Computed values

With DFT (PBEsol), we obtain for the zinc mercury sulfide ZnHgS2 in #115 a mixing energy relative to HgS and ZnS in the F-43m structure of 18.54 meV per atom.